Simulation summary

K4WTcSb2F24 (Pmmm) by DFT (r2SCAN) -> volume of the unit cell (Z = 1) 537.0 Å³, volume per atom 16.78 Å³
trigonal Cd₂SeI₂ (P3̄m1) by r2SCAN+D4 -> volume of the unit cell 153.1 Å³, number of formula units Z 1
orthorhombic AlSc₂In (Cmcm) by hybrid DFT (HSE06) -> volume of the unit cell 333.1 Å³, number of atoms in the cell 16
NbMoN (P4/nmm) by DFT (PBE) -> volume of the unit cell (Z = 2) 75.12 Å³
monoclinic C₁₀H₁₄Cl₃NO₅ (P2₁) by r2SCAN+rVV10 -> volume of the unit cell (Z = 2) 658.0 Å³
trigonal TlMgInBr₆ (P312) by r2SCAN+rVV10 -> volume of the unit cell (9 atoms) 294.3 Å³
cubic PtAlSn (F4̄3m) by DFT (PBEsol) -> volume of the unit cell (12 atoms) 233.2 Å³, volume per atom 19.43 Å³
tetragonal Ag₂InBS₄ (I4̄) by hybrid DFT (HSE06) -> volume of the unit cell 324.6 Å³, number of formula units Z 2
KI (Fm-3m) by DFT (r2SCAN) -> volume of the unit cell 357.1 Å³, number of atoms in the cell 8, volume per atom 44.64 Å³
K2CuCl4·2H2O (P42/mnm) by r2SCAN+rVV10 -> volume of the unit cell (26 atoms) 420.4 Å³
In2GaN3 (Cmc21) by PET-OMat-S (machine-learned potential) -> volume of the unit cell (Z = 4) 347.7 Å³
tetragonal Sr₄VMn₂O₁₀ (I4/mmm) by PBE+U -> volume of the unit cell (Z = 2) 426.7 Å³, volume per atom 12.55 Å³
SrCaPtAu (C2) by r2SCAN+D3(BJ) -> volume of the unit cell 202.2 Å³, number of atoms in the cell 8
monoclinic Sr₃NiCu₂ (C2/m) by DFT (r2SCAN) -> volume of the unit cell (Z = 4) 657.8 Å³
orthorhombic Mg₂ZrRh₂ (Cmmm) by DFT (r2SCAN) -> volume of the unit cell (10 atoms) 186.5 Å³, volume per atom 18.65 Å³
tetragonal InAl₂GaSb₄ (I4̄) by mBEEF -> volume of the unit cell 489.1 Å³, number of formula units Z 2, volume per atom 30.57 Å³
rhombohedral Cu₃ScSe₃ (R3̄) by r2SCAN+rVV10 -> volume of the unit cell (hexagonal axes) 762.7 Å³, number of atoms in the cell 42
tetragonal CuAgHgSnSe₄ (I4̄) by PET-OMat-S (machine-learned potential) -> volume of the unit cell 435.3 Å³, number of formula units Z 2
orthorhombic NaSi₆ (Cmcm) by DFT (r2SCAN) -> volume of the unit cell (28 atoms) 533.1 Å³
tetragonal Mg₂SnSiAs₄ (I4̄) by DFT (PBEsol) -> volume of the unit cell 406.9 Å³, number of atoms in the cell 16
ThC2 (I4/mmm) by vdW-DF3-opt2 -> volume of the unit cell 91.08 Å³, number of formula units Z 2
monoclinic VTeS (C2/m) by r2SCAN+rVV10 -> volume of the unit cell (12 atoms) 260.5 Å³
tetragonal HfCoGe₂ (P4/nmm) by HSEsol -> volume of the unit cell 121.5 Å³, number of atoms in the cell 8
rhombohedral SrB₂PbSe₆ (R3̄) by DFT (r2SCAN) -> volume of the unit cell (hexagonal axes) 842.9 Å³, number of formula units Z 3, volume per atom 28.10 Å³
Rb2MnBrCl6 (C2/m) by hybrid DFT (HSE06) -> volume of the unit cell (20 atoms) 637.4 Å³, volume per atom 31.87 Å³
tetragonal LaCoNb₂O₇Br (P4/mmm) by PET-OMat-S (machine-learned potential) -> volume of the unit cell (12 atoms) 185.9 Å³
rhombohedral CuSiAsS (R3m) by MACE-MPA-0 (machine-learned potential) -> volume of the unit cell (hexagonal axes) 233.2 Å³, number of atoms in the cell 12
monoclinic WIr₂ (C2/m) by DFT (r2SCAN) -> volume of the unit cell (12 atoms) 176.0 Å³
hexagonal LaZrB₄ (P6/mmm) by DFT (r2SCAN) -> volume of the unit cell 71.79 Å³, number of formula units Z 1, volume per atom 11.96 Å³
tetragonal Al₂SnTe (I4̄2d) by DFT (r2SCAN) -> volume of the unit cell 485.0 Å³, number of formula units Z 4
HfNbMo (P4122) by DFT (PBE) -> volume of the unit cell 227.8 Å³, number of atoms in the cell 12, volume per atom 18.98 Å³
CsCa2TaO5 (Immm) by DFT (PBEsol) -> volume of the unit cell (18 atoms) 266.6 Å³, volume per atom 14.81 Å³